{"compound": "monoclinic double perovskite Sr2ScNbO6", "method": "r²SCAN shifted to the HSE06 gap", "refractive index at long wavelengths": 2.06, "electronic permittivity": 4.23, "refractive index at 589 nm": 2.11, "birefringence at long wavelengths": 0.009, "birefringence at 589 nm": 0.010, "Abbe number": 29}
{"compound": "NaDyNiWO6", "space_group": "P21, no. 4", "method": "r²SCAN+U shifted to the HSE06 gap", "refractive index at long wavelengths": 2.11, "electronic permittivity": 4.45, "refractive index at 589 nm": 2.17, "birefringence at long wavelengths": 0.051, "birefringence at 589 nm": 0.061, "Abbe number": 25}
{"compound": "BaSm2Te4", "space_group": "Pnma, no. 62", "method": "r²SCAN+rVV10 shifted to the HSE06 gap", "refractive index at long wavelengths": 2.78, "electronic permittivity": 7.73, "refractive index at 589 nm": 3.28, "birefringence at long wavelengths": 0.073, "birefringence at 589 nm": 0.210, "onset of direct absorption at 1 per μm [eV]": 2.01}
{"compound": "PbWO3(SeO3)", "space_group": "P-1", "method": "r²SCAN shifted to the HSE06 gap", "refractive index at long wavelengths": 2.13, "electronic permittivity": 4.54, "refractive index at 589 nm": 2.20, "birefringence at long wavelengths": 0.069, "birefringence at 589 nm": 0.081, "Abbe number": 23}
{"compound": "Na2Mn2Si2O7", "space_group": "P21/c", "method": "r²SCAN+U shifted to the HSE06 gap", "refractive index at long wavelengths": 1.63, "electronic permittivity": 2.66, "refractive index at 589 nm": 1.65, "birefringence at long wavelengths": 0.006, "birefringence at 589 nm": 0.007, "Abbe number": 50}
{"compound": "C17H14S", "space_group": "P-1", "method": "r²SCAN+rVV10 shifted to the HSE06 gap", "refractive index at long wavelengths": 1.87, "electronic permittivity": 3.49, "refractive index at 589 nm": 1.93, "birefringence at long wavelengths": 0.337, "birefringence at 589 nm": 0.397, "Abbe number": 19}
{"compound": "Sr2B5O9(OH)·H2O", "space_group": "P1, no. 1", "method": "r²SCAN shifted to the HSE06 gap", "refractive index at long wavelengths": 1.60, "electronic permittivity": 2.57, "refractive index at 589 nm": 1.61, "birefringence at long wavelengths": 0.033, "birefringence at 589 nm": 0.034, "Abbe number": 85}
{"compound": "Rb2AcSbTe4", "space_group": "P2/m", "method": "r²SCAN+rVV10 shifted to the HSE06 gap", "refractive index at long wavelengths": 2.87, "electronic permittivity": 8.25, "refractive index at 589 nm": 3.72, "birefringence at long wavelengths": 0.344, "birefringence at 589 nm": 1.015, "onset of direct absorption at 1 per μm [eV]": 2.02}
{"compound": "Ba5SnTe6", "space_group": "C2/m, no. 12", "method": "r²SCAN+rVV10 shifted to the HSE06 gap", "refractive index at long wavelengths": 2.57, "electronic permittivity": 6.60, "refractive index at 589 nm": 2.87, "birefringence at long wavelengths": 0.006, "birefringence at 589 nm": 0.014, "onset of direct absorption at 1 per μm [eV]": 2.60}
{"compound": "Ce4AuN4Br3", "space_group": "Amm2, no. 38", "method": "r²SCAN shifted to the HSE06 gap", "refractive index at long wavelengths": 2.95, "electronic permittivity": 8.71, "refractive index at 589 nm": 4.09, "birefringence at long wavelengths": 0.172, "birefringence at 589 nm": 0.189, "onset of direct absorption at 1 per μm [eV]": 2.11}
{"compound": "Na3Ce2PuTe6", "space_group": "C2/m, no. 12", "method": "r²SCAN+rVV10 shifted to the HSE06 gap", "refractive index at long wavelengths": 2.41, "electronic permittivity": 5.80, "refractive index at 589 nm": 2.64, "birefringence at long wavelengths": 0.171, "birefringence at 589 nm": 0.354, "onset of direct absorption at 1 per μm [eV]": 2.19}
{"compound": "AgGaI3Br", "space_group": "P1", "method": "r²SCAN shifted to the HSE06 gap+SOC", "refractive index at long wavelengths": 2.06, "electronic permittivity": 4.24, "refractive index at 589 nm": 2.15, "birefringence at long wavelengths": 0.055, "birefringence at 589 nm": 0.070, "Abbe number": 16}
{"compound": "CaRu(PO4)2", "space_group": "C2/m, no. 12", "method": "r²SCAN shifted to the HSE06 gap", "refractive index at long wavelengths": 1.92, "electronic permittivity": 3.68, "refractive index at 589 nm": 2.01, "birefringence at long wavelengths": 0.062, "birefringence at 589 nm": 0.104, "onset of direct absorption at 1 per μm [eV]": 2.53}
{"compound": "RbSr2NpO6", "space_group": "P21/c", "method": "r²SCAN shifted to the HSE06 gap", "refractive index at long wavelengths": 1.90, "electronic permittivity": 3.61, "refractive index at 589 nm": 1.95, "birefringence at long wavelengths": 0.036, "birefringence at 589 nm": 0.037, "Abbe number": 23}
{"compound": "SrAl12O19", "space_group": "P63mc, no. 186", "method": "r²SCAN shifted to the HSE06 gap", "refractive index at long wavelengths": 1.71, "electronic permittivity": 2.93, "refractive index at 589 nm": 1.73, "birefringence at long wavelengths": 0.007, "birefringence at 589 nm": 0.007, "Abbe number": 81, "measured": "SrAl12O19 (P63/mmc): refractive index = 1.694 (at 589 nm, along c)"}
{"compound": "K3H2I3", "space_group": "C2/m, no. 12", "method": "r²SCAN shifted to the HSE06 gap+SOC", "refractive index at long wavelengths": 1.67, "electronic permittivity": 2.78, "refractive index at 589 nm": 1.70, "birefringence at long wavelengths": 0.030, "birefringence at 589 nm": 0.032, "Abbe number": 26}
{"compound": "Cu2ZrTeSeS", "space_group": "C2/m, no. 12", "method": "r²SCAN shifted to the HSE06 gap", "refractive index at long wavelengths": 3.24, "electronic permittivity": 10.5, "refractive index at 589 nm": 3.48, "birefringence at long wavelengths": 0.479, "birefringence at 589 nm": 0.516, "onset of direct absorption at 1 per μm [eV]": 1.00}
{"compound": "Sr2OIBr", "space_group": "C2/m, no. 12", "method": "r²SCAN+rVV10 shifted to the HSE06 gap", "refractive index at long wavelengths": 1.79, "electronic permittivity": 3.21, "refractive index at 589 nm": 1.83, "birefringence at long wavelengths": 0.018, "birefringence at 589 nm": 0.020, "Abbe number": 31}
{"compound": "Mg7Si8O22(O2)", "space_group": "C2/m", "method": "r²SCAN shifted to the HSE06 gap", "refractive index at long wavelengths": 1.56, "electronic permittivity": 2.42, "refractive index at 589 nm": 1.57, "birefringence at long wavelengths": 0.022, "birefringence at 589 nm": 0.023, "Abbe number": 86}
{"compound": "FrSbS2", "space_group": "C2/c, no. 15", "method": "r²SCAN+rVV10 shifted to the HSE06 gap", "refractive index at long wavelengths": 2.23, "electronic permittivity": 4.97, "refractive index at 589 nm": 2.39, "birefringence at long wavelengths": 0.499, "birefringence at 589 nm": 0.677, "onset of direct absorption at 1 per μm [eV]": 2.80}
{"compound": "Ba2MnSe3", "space_group": "Cmcm, no. 63", "method": "r²SCAN+rVV10 shifted to the HSE06 gap", "refractive index at long wavelengths": 2.27, "electronic permittivity": 5.13, "refractive index at 589 nm": 2.41, "birefringence at long wavelengths": 0.071, "birefringence at 589 nm": 0.099, "onset of direct absorption at 1 per μm [eV]": 3.02}
{"compound": "BaGa2Si2O8", "space_group": "C2/c, no. 15", "method": "r²SCAN shifted to the HSE06 gap", "refractive index at long wavelengths": 1.61, "electronic permittivity": 2.61, "refractive index at 589 nm": 1.63, "birefringence at long wavelengths": 0.020, "birefringence at 589 nm": 0.020, "Abbe number": 64}
{"compound": "LaCuMgS3", "space_group": "P21/m, no. 11", "method": "r²SCAN shifted to the HSE06 gap", "refractive index at long wavelengths": 2.54, "electronic permittivity": 6.43, "refractive index at 589 nm": 2.77, "birefringence at long wavelengths": 0.138, "birefringence at 589 nm": 0.208, "onset of direct absorption at 1 per μm [eV]": 2.15}
{"compound": "SrSnOTe", "space_group": "Pnma, no. 62", "method": "r²SCAN+rVV10 shifted to the HSE06 gap", "refractive index at long wavelengths": 3.02, "electronic permittivity": 9.10, "refractive index at 589 nm": 3.91, "birefringence at long wavelengths": 0.773, "birefringence at 589 nm": 1.928, "onset of direct absorption at 1 per μm [eV]": 1.90}
{"compound": "CaSc2HfO6", "space_group": "R3, no. 146", "method": "r²SCAN shifted to the HSE06 gap", "refractive index at long wavelengths": 1.95, "electronic permittivity": 3.80, "refractive index at 589 nm": 1.98, "birefringence at long wavelengths": 0.049, "birefringence at 589 nm": 0.052, "Abbe number": 44}
{"compound": "Li2SnSe3·7H2O", "space_group": "P-1, no. 2", "method": "r²SCAN+rVV10 shifted to the HSE06 gap", "refractive index at long wavelengths": 1.91, "electronic permittivity": 3.66, "refractive index at 589 nm": 2.01, "birefringence at long wavelengths": 0.162, "birefringence at 589 nm": 0.236, "Abbe number": 11}
{"compound": "Cs2NaLuAt6", "space_group": "Fm-3m, no. 225", "method": "r²SCAN+rVV10 shifted to the HSE06 gap", "refractive index at long wavelengths": 2.05, "electronic permittivity": 4.21, "refractive index at 589 nm": 2.16, "Abbe number": 13, "onset of direct absorption at 1 per μm [eV]": 3.73, "calculated onset above band gap [eV]": 0.30}
{"compound": "Ru4H3BC12O12", "space_group": "Cm, no. 8", "method": "r²SCAN+rVV10 shifted to the HSE06 gap", "refractive index at long wavelengths": 2.05, "electronic permittivity": 4.21, "refractive index at 589 nm": 2.15, "birefringence at long wavelengths": 0.158, "birefringence at 589 nm": 0.228, "Abbe number": 13}
{"compound": "Sc(NH3)2Br3", "space_group": "P-1, no. 2", "method": "r²SCAN+rVV10 shifted to the HSE06 gap", "refractive index at long wavelengths": 1.80, "electronic permittivity": 3.22, "refractive index at 589 nm": 1.84, "birefringence at long wavelengths": 0.034, "birefringence at 589 nm": 0.037, "Abbe number": 27}
{"compound": "CaGdO(BO3)", "space_group": "Pnma", "method": "r²SCAN shifted to the HSE06 gap", "refractive index at long wavelengths": 1.77, "electronic permittivity": 3.13, "refractive index at 589 nm": 1.79, "birefringence at long wavelengths": 0.026, "birefringence at 589 nm": 0.027, "Abbe number": 54}
{"compound": "LiGeSbO5", "space_group": "C2/c, no. 15", "method": "r²SCAN shifted to the HSE06 gap", "refractive index at long wavelengths": 1.79, "electronic permittivity": 3.22, "refractive index at 589 nm": 1.82, "birefringence at long wavelengths": 0.019, "birefringence at 589 nm": 0.020, "Abbe number": 43}
{"compound": "C14H26CdN2O12", "space_group": "P-1", "method": "r²SCAN+rVV10 shifted to the HSE06 gap", "refractive index at long wavelengths": 1.67, "electronic permittivity": 2.80, "refractive index at 589 nm": 1.71, "birefringence at long wavelengths": 0.331, "birefringence at 589 nm": 0.374, "Abbe number": 25}